First-principles data

SrAgSi (P-6m2) was studied in r2SCAN, where its field gradient Vzz (Sr) equals -2.99 ×10²¹ V/m², its field gradient's asymmetry (Sr) equals 0.00, its quadrupole coupling size (Sr) equals 22.0 MHz, its highest NQR line (Sr) equals 3.67 MHz, its field gradient Vzz (Ag) equals 15.4 ×10²¹ V/m² and its field gradient's asymmetry (Ag) equals 0.00.
Mg on Al's site in GaAlP2 (I-42d) (in the growth that favours it most) was studied in r²SCAN with HSE06 band edges, where its formation energy with Fermi level at valence band top (charge 0) equals 1.69 eV and its formation energy with Fermi level at valence band top (charge -1) equals 1.77 eV.
Mg3V2O8 (Cmce) was studied in r²SCAN+rVV10, where its lowest optical vibration at Γ equals 144 cm⁻¹ and its highest vibration at Γ, with the longitudinal shift equals 962 cm⁻¹.
Within Boltzmann equation in r²SCAN, CuRh(SO4)2 (C2/m) (remark: relaxed again to a c axis 12% shorter than its try's) is found to have a share of the lattice thermal conductivity that is tunnelling between modes at 300 K by the Boltzmann equation in r2SCAN of 18.65 %, a ratio of the best direction's lattice thermal conductivity to the worst's at 300 K by the Boltzmann equation in r2SCAN of 2.86, a lattice thermal conductivity in its worst direction at 300 K by the Boltzmann equation in r2SCAN of 0.90 W/(m K), a mean width of the phonons, as a share of their frequency, at 300 K by the Boltzmann equation in r2SCAN of 6.30 % and a mean lattice thermal conductivity in r2SCAN at 300 K of 1.94 W/(m K).
Ca2La2N3 (C2/m) was studied in r2SCAN, where its elastic constant (C44) equals 38.6 GPa, its elastic constant (C55) equals 38.9 GPa, its elastic constant (C66) equals 44.5 GPa, its elastic constant (C15) equals 4.6 GPa, its elastic constant (C25) equals -3.0 GPa and its elastic constant (C35) equals -11.6 GPa.
Sc2IrPd3Si4 (P-4m2) was studied in r2SCAN, where its states at Fermi level with spin-orbit coupling equals 0.39 per eV per atom.
SiRu2O6 (P-31m) was studied in SevenNet-l3i5 (machine-learned potential), where its lowest optical phonon at the zone centre (negative if imaginary) equals 156.5 cm⁻¹.
Within r2SCAN, Mn2Ir6B (Fm-3m) is found to have a wavelength (dip in reflectance) of 530 nm and a reflectance (dip in reflectance) of 56 %.
InTi3Se6 (R-3) was studied in r²SCAN+rVV10, where its interband ε2 (0.5 eV) equals 7.8, its interband ε2 (0.75 eV) equals 9.9, its interband ε2 (1 eV) equals 11, its interband ε2 (1.25 eV) equals 12, its interband ε2 (1.5 eV) equals 13 and its interband ε2 (2 eV) equals 6.0.
Ba2La2O2S3 (C2/m) was studied in r2SCAN, where its lowest optical phonon at the zone centre (negative if imaginary) equals 63.03 cm⁻¹, its mean electronic relative permittivity equals 4.582 and its long-wavelength refractive index (mean over directions) equals 2.141.
A (10-1)-oriented surface of ordered ZnI0.5Br2.5 (C2) was studied in r2SCAN, where its surface energy equals 0.2 J/m2.
Y2Rh5AlB2 (P4/mbm) was studied in r2SCAN, where its interband ε2 (0.5 eV) equals 66, its interband ε2 (0.75 eV) equals 33, its interband ε2 (1 eV) equals 23, its interband ε2 (1.25 eV) equals 19, its interband ε2 (1.5 eV) equals 18 and its interband ε2 (2 eV) equals 18.
Within r2SCAN, huntite-type ErAl3(BO3)4 is found to have a largest longitudinal e of 0.92 C/m², a largest longitudinal d of 5.3 pC/N, a largest shear d of 11.9 pC/N, a size of hydrostatic d of 0.0 pC/N, a largest longitudinal g of 53.9 mV m/N and a largest thickness coupling k2 of 2.3 %.
ScAl2N3 (P3m1) (at 4 gigapascals) was studied in HSE12, where its calculated smallest direct gap equals 4.641 eV.
A S atom occupying an O lattice site in cerussite (PbCO3) (Pnma) (Wyckoff position 4c at (0.1, 0.25, 0.59)) was studied in r²SCAN with HSE06 band edges (remark: further charges may be stable), where its transition level above valence band (+1/0) equals 1.20 eV and its transition level below conduction band (+1/0) equals 3.43 eV.
Within r²SCAN+rVV10, NaGaHfCl6 (P-31c) is found to have a volume of 27 Å³/atom.